Formula	Space group	Case	Method	Remark	Result
InGaB2Sb4	Amm2	-	DFT-LDA	without LO-TO splitting	ω_max(Γ) 522 1/cm
Ti4W5	P-3m1	-	r²SCAN	-	N(E) within ~0.2 eV of EF 1.177 states/eV per atom
SrNbVO6	P3	-	r²SCAN	-	frequency of the strongest IR mode 618 1/cm; highest infrared intensity among the vibrational modes 5019 km/mol; total IR intensity 10494 km/mol; highest polar LO phonon frequency 838 1/cm
Ca2CdP2	Cmc2_1	-	r2SCAN with spin–orbit coupling	-	intrinsic thermopower at 900 K -159 μV K⁻¹
amorphous In64Zn36 oxide	-	-	r2SCAN with HSE06's shift	a learned potential made the glass	refractive index at 633 nm 2.164
Ca2Cu3	Immm	-	r²SCAN	-	partial DOS of Ca 3d states at EF per eV and Ca atom 0.46; partial DOS of Cu 3d states at EF per eV and Cu atom 0.069
CdHg2ZnS4	Cm	uniaxially strained by -1% along [100]	DFT-LDA	-	strain energy Es 0.521 meV/atom; stress along the uniaxial loading direction (positive for tension) -0.711 GPa
Ga4Al3N4As3	R3m	-	r²SCAN	-	crystallographic density Dx 4.863 g/cm3; average nearest-neighbor distance ⟨dNN⟩ 2.075 Å; cell parameter a 3.509 Å; c lattice constant 61.55 Å; mean distance between the nitrogen site and the 4 closest atoms 2.056 Å
Nb3BrCl7	Cm	-	r2SCAN+rVV10	-	band gap pressure coefficient -19.4 meV/GPa; calculated dE_g/d ln V 0.46 eV; calculated hydrostatic deformation potential of the lowest direct gap (dE/d ln V) 0.04 eV; d(log moment)/d(log volume) 0.07; B 23.6 GPa
KTl2SbCl6	R3	-	r2SCAN+rVV10	-	E above hull 47 meV/atom; cohesive energy per atom 2.99 eV atom⁻¹; crystallographic density Dx 4.16 g/cm3; formation energy E_f calculated with spin–orbit coupling (SOC) -1.321 eV atom⁻¹
K4LiNp3O12	I4/mmm	-	r2SCAN+U	-	E above hull 10 meV/atom; crystallographic density Dx 5.76 g/cm3
cubic PbZrO3	Pm-3m	holes	r2SCAN with spin–orbit coupling	-	Seebeck coefficient α for a doping density of 1e+18/cm³ at 300 K 758 μV K⁻¹; Seebeck coefficient α for a doping density of 1e+19/cm³ at 300 K 559 μV K⁻¹; Seebeck coefficient α for a doping density of 1e+20/cm³ at 300 K 362 μV K⁻¹; Seebeck coefficient α for a doping density of 1e+21/cm³ at 300 K 168 μV K⁻¹
Li3AgH4	Pmn2_1	-	r2SCAN with spin–orbit coupling	-	band gap Eg including spin-orbit coupling (r2SCAN) 3.02 eV
Sr2CaAg4Zn3	P-4m2	-	r²SCAN	-	shortest Ag–Zn bond length 2.61 Å; shortest Ca–Ag bond length 2.96 Å; shortest Sr–Zn bond length 3.39 Å
Nb3Al2C	P4_132	-	r²SCAN	-	averaged Nb self-IFC 234 N/m; averaged Al self-IFC 141 N/m; averaged C self-IFC 237 N/m
scandium(III) molybdate	Pbcn	Cl incorporated on the O sublattice (Cl_{O}), crystallographic site 8d, x/a = 0.17, y/b = 0.36, z/c = 0.2	r2SCAN with HSE06 band edges	further charges may be stable	(+1/0) charge transition level above the VBM 3.92 eV; (+1/0) charge transition level below the CBM 1.23 eV